RPBE+SOC predicts that LaYO$_{3}$ (lanthanum yttrium oxide) (space group P$\bar{3}$m1, trigonal) has a unit cell volume of 156.1 Å³ and a number of atoms in the cell of 10.